Calculated properties

r2SCAN predicts that tetragonal PbTiO₃ has a Fröhlich polaron binding energy Ep (hole) of 104 meV and a Fröhlich binding energy for electrons of 158 meV.